Computed values

DFT-r2SCAN gives orthorhombic ZWP a D_calc of 3.83 g/cm³, an energy relative to competing phases of 5 meV per atom and a cohesive energy of 6.44 eV/atom.

r2SCAN+rVV10 gives amorphous Si32Ca2O66 (remark: a learned potential made the glass) a material density of 2.353 g/cm³, an elastic modulus of 69.956 GPa, an average cation coordination number of 4.083, an average bond length d_avg of 1.682 angstrom and a formation energy of -2.988 eV/atom.

r2SCAN+rVV10 gives Bi2F4S (R-3m) a D_calc of 8.39 g/cm³, an energy relative to competing phases of 61 meV per atom and a cohesive energy of 3.76 eV/atom.

DFT-r2SCAN gives Al2SZr4 (R-3m) a D_calc of 5.16 g/cm³, an energy relative to competing phases of 335 meV per atom, a cohesive energy of 5.24 eV/atom and a D(EF) of 0.39 per eV per atom.

DFT-r2SCAN gives In2S3 (R3m) a D_calc of 4.37 g/cm³, an energy relative to competing phases of 23 meV per atom and a cohesive energy of 3.48 eV/atom. When In2S3 (I41/amd) is measured, the cohesive energy is 3.45 eV per atom (heats of formation). When In2S3 (β, I41/amd) is measured, the density is 4.61 g/cm³.

DFT-r2SCAN gives AuLu2Zn (Fm-3m) a D_calc of 12.02 g/cm³, an energy relative to competing phases of 10 meV per atom, a cohesive energy of 4.04 eV/atom and a D(EF) of 0.57 per eV per atom.

DFT-r2SCAN predicts that Cu2HfS6Si2 (C2) has a D_calc of 4.26 g/cm³, an energy relative to competing phases of 76 meV per atom and a cohesive energy of 4.58 eV/atom.

DFT-r2SCAN gives TiAlC glass (atomic ratio Ti:Al:C = 40:35:25) (remark: a learned potential made the glass) a material density of 3.78 g/cm³.

r2SCAN+rVV10 predicts that amorphous Ta75Al14Zr11 oxide (remark: a learned potential made the glass) has a material density of 6.925 g/cm³, an elastic modulus of 91.731 GPa, an average cation coordination number of 5.478, an average bond length d_avg of 1.955 angstrom and a formation energy of -3.097 eV/atom.

r2SCAN+rVV10 gives HgMg2Te4Zn (I-4) a D_calc of 5.30 g/cm³, an energy relative to competing phases of 16 meV per atom and a cohesive energy of 2.68 eV/atom.

r2SCANh gives Au8RhS16Sc7 (R-3m) a D_calc of 5.87 g/cm³ and an energy relative to competing phases of 34 meV per atom.

DFT-r2SCAN predicts that O7Se2Tl2 (P1) has a D_calc of 5.62 g/cm³, an energy relative to competing phases of 46 meV per atom and a cohesive energy of 3.42 eV/atom.

DFT-r2SCAN gives Mg2InSbN4 (Pmn21) a D_calc of 5.09 g/cm³, an energy relative to competing phases of 7 meV per atom and a cohesive energy of 3.89 eV/atom.

a learned potential predicts that amorphous GeSbSeS (atomic ratio Ge:Sb:Se:S = 27:13:31.8:28.2) has a mass density ρm of 3.997 g/cm³, a number density of atoms of 34.585 atoms/nm³ and an average number of nearest neighbors per atom of 2.704.

DFT-r2SCAN predicts that CHfZr (C2/m) has a D_calc of 9.27 g/cm³, an energy relative to competing phases of 41 meV per atom, a cohesive energy of 7.28 eV/atom and a D(EF) of 0.58 per eV per atom.

DFT-r2SCAN predicts that B32Fe8Ga2OSc6 (Cm) (non-spin-polarized) has a D_calc of 4.76 g/cm³, a cohesive energy of 5.88 eV/atom and a D(EF) of 0.26 per eV per atom.

r2SCAN+rVV10 predicts that Bi4O6S4 (P-1) has a D_calc of 7.03 g/cm³, an energy relative to competing phases of 42 meV per atom and a cohesive energy of 3.94 eV/atom.

r2SCAN+rVV10 predicts that In2NbS2 (R3m) has a D_calc of 5.88 g/cm³, an energy relative to competing phases of -3 meV per atom, a cohesive energy of 4.50 eV/atom and a D(EF) of 0.25 per eV per atom.

r2SCAN+U predicts that rhodium vanadate (Pnc2) (non-spin-polarized) has a D_calc of 6.00 g/cm³.

DFT-r2SCAN predicts that AgI4K2Tl (P2/m) has a D_calc of 4.607 g/cm³, a mean nearest-neighbor separation of 3.243 angstrom, a lattice constant a of 8.260 angstrom, a lattice parameter b of 4.919 angstrom, a unit-cell parameter c of 8.440 angstrom and an angle β between the conventional lattice vectors a and c of 109.3 degrees.

r2SCAN+U gives NiMn2(PO4)3 (C2) (remark: elastically unstable) a D_calc of 3.61 g/cm³.

DFT-r2SCAN gives O15Sr5Ta4 (P-3m1) a D_calc of 7.27 g/cm³, an energy relative to competing phases of 14 meV per atom and a cohesive energy of 6.79 eV/atom.

r2SCAN+rVV10 gives ReS2Se4V2 (P3m1) a D_calc of 6.058 g/cm³, a mean nearest-neighbor separation of 2.455 angstrom, a lattice constant a of 3.306 angstrom, a unit-cell parameter c of 19.35 angstrom and a mean bond length between the V site and its 6 nearest neighbours of 2.484 angstrom.

r2SCAN+rVV10 gives amorphous Hf19.2Al17O63.8 (remark: a learned potential made the glass) a material density of 7.025 g/cm³, an elastic modulus of 153.227 GPa, an average cation coordination number of 5.593, an average bond length d_avg of 1.990 angstrom and a formation energy of -3.504 eV/atom.

r2SCAN+rVV10 predicts that O7SnTiW (Cm) has a D_calc of 5.85 g/cm³, an energy relative to competing phases of 142 meV per atom and a cohesive energy of 6.06 eV/atom.

DFT-r2SCAN gives CuIrO6Te (P-31c) a D_calc of 7.92 g/cm³.

DFT-r2SCAN predicts that La16SbSi11 (P-4) has a D_calc of 5.34 g/cm³, an energy relative to competing phases of 3 meV per atom, a cohesive energy of 4.98 eV/atom and a D(EF) of 0.51 per eV per atom.

r2SCAN+rVV10 predicts that amorphous GeSe (atomic ratio Ge:Se = 19:81) (remark: a learned potential made the glass) has a material density of 4.17 g/cm³.

DFT-HSE06 predicts that barium metaniobate (C2/m) has a D_calc of 4.955 g/cm³, a mean nearest-neighbor separation of 1.950 angstrom, a lattice constant a of 9.946 angstrom, a lattice parameter b of 3.896 angstrom, a unit-cell parameter c of 7.841 angstrom and an angle β between the conventional lattice vectors a and c of 112.4 degrees. As measured, BaNb2O6 (phase not stated) has a density of 5.44 g/cm³.

DFT-r2SCAN predicts that CoH3K (P63/mmc) has a D_calc of 2.72 g/cm³, an energy relative to competing phases of 0 meV per atom, a cohesive energy of 2.75 eV/atom and a D(EF) of 0.06 per eV per atom.

DFT-r2SCAN predicts that Sr5CaRu3H18 (I-4m2) has a D_calc of 4.15 g/cm³, an energy relative to competing phases of 5 meV per atom and a cohesive energy of 3.36 eV/atom.

r2SCAN+rVV10 gives CdI2-type zirconium ditelluride a D_calc of 6.17 g/cm³, an energy relative to competing phases of -72 meV per atom, a cohesive energy of 4.69 eV/atom and a D(EF) of 0.19 per eV per atom. Measurements on it find a density of 6.38 g/cm³ and a cohesive energy of 4.58 eV per atom (heats of formation).